Computed values

[r2SCAN meta-GGA] CsBSe2 in C2/c: ΔHf = -0.8 eV atom⁻¹
[r2SCAN+U] TiKF3 in Pnma: ΔHf = -3.2 eV atom⁻¹